Computed values

crystal; space group; theory; remark; result
YVO4; Cmcm; DFT (PBEsol); -; "volume of the unit cell (24 atoms) 354.6 Å³; volume per atom 14.77 Å³"
TiHf2Ga; P4/mmm; DFT (r2SCAN); -; volume of the unit cell (Z = 1) 74.32 Å³
TlBiS2; R-3m; DFT (r2SCAN); -; "volume of the unit cell (hexagonal axes) 327.6 Å³; number of atoms in the cell 12"
Mg2MnPBr3; P3m1; r2SCAN+rVV10; -; volume of the unit cell (14 atoms) 327.9 Å³
Na2LaYSe4; P2/m; DFT (PBEsol); -; volume of the unit cell (Z = 1) 210.7 Å³
cubic RbCdF3; Pm-3m; DFT (r2SCAN); -; "volume of the unit cell 86.81 Å³; number of atoms in the cell 5"
NaCrPO4; Fdd2; r2SCAN+U; -; volume of the unit cell (56 atoms) 640.6 Å³
Ag16Zn8ZrSi7O32; P1; r2SCANh; -; "volume of the unit cell (Z = 1) 842.9 Å³; volume per atom 13.17 Å³"
MgSe; P42/mnm; SCAN; -; "volume of the unit cell (Z = 4) 216.8 Å³; volume per atom 27.10 Å³"
MnGe4SSe4; R3m; PET-OMat-S (machine-learned potential); not the ground state; "volume of the unit cell (hexagonal axes) 679.2 Å³; number of atoms in the cell 30"
Sc2CoAg; P4/mmm; DFT (PBEsol); -; "volume of the unit cell 67.88 Å³; number of atoms in the cell 4"
CsNaI2O6; Pm; MACE-MPA-0+D3(BJ) (machine-learned potential); -; "volume of the unit cell 194.4 Å³; number of formula units Z 1; volume per atom 19.44 Å³"
Tl3VO4; Imm2; HSEsol; -; volume of the unit cell (Z = 2) 306.7 Å³
Pb4Sn2Se4TeS; Amm2; MACE-MPA-0 (machine-learned potential); -; "volume of the unit cell 723.3 Å³; number of formula units Z 2"
FeSb2; Pnnm; DFT (LDA); -; "volume of the unit cell 115.0 Å³; number of formula units Z 2; volume per atom 19.16 Å³"
K2HgF4; I4/mmm; SevenNet-0+D3(BJ) (machine-learned potential); -; volume of the unit cell (14 atoms) 278.6 Å³
B2 TiPt; Pm-3m; r2SCAN+rVV10; -; "volume of the unit cell 31.28 Å³; number of formula units Z 1"
C5H4Cl2N2O; Pna21; r2SCAN+rVV10; -; "volume of the unit cell 666.4 Å³; number of atoms in the cell 56; volume per atom 11.90 Å³"
DyFe3Co2; P6/mmm; DFT (r2SCAN); -; "volume of the unit cell 86.22 Å³; number of formula units Z 1"
Ca2ZnO3; P21/m; rigid-ion Morse (force field); -; "volume of the unit cell (12 atoms) 145.1 Å³; volume per atom 12.09 Å³"
CoGaAl2; Cmcm; DFT (r2SCAN); -; "volume of the unit cell 221.6 Å³; number of atoms in the cell 16"
K2Zn(SO4)2·6H2O Tutton salt; -; r2SCAN+U+rVV10; -; "volume of the unit cell 627.4 Å³; number of formula units Z 2"
Na2AgCl3; I4/mmm; DFT (PBEsol); -; "volume of the unit cell 254.6 Å³; number of formula units Z 2; volume per atom 21.21 Å³"
Pt2Al; I4/mmm; DFT (r2SCAN); -; "volume of the unit cell 87.48 Å³; number of formula units Z 2"
LaRuSi; P4/nmm; DFT (r2SCAN); -; volume of the unit cell (Z = 2) 129.5 Å³
CsK2BiF6; R3; SevenNet-l3i5 (machine-learned potential); -; "volume of the unit cell (hexagonal axes) 666.1 Å³; number of atoms in the cell 30"
ScNb3C4; Cmmm; DFT (r2SCAN); -; volume of the unit cell (16 atoms) 183.0 Å³
MnFeS2; Pmc21; DFT (r2SCAN); -; "volume of the unit cell (8 atoms) 161.5 Å³; volume per atom 20.19 Å³"
NbMoPtNi; Pmmm; MACE-MPA-0 (machine-learned potential); -; "volume of the unit cell 59.72 Å³; number of formula units Z 1"
ordered Cd0.25Hg0.75Te; P-43m; AM05; -; "volume of the unit cell (8 atoms) 279.7 Å³; volume per atom 34.97 Å³"
CsPO2F2; I41md; r2SCAN+rVV10; -; "volume of the unit cell 440.2 Å³; number of formula units Z 4"
SiTe2; I-42d; r2SCAN+rVV10; -; volume of the unit cell (12 atoms) 398.0 Å³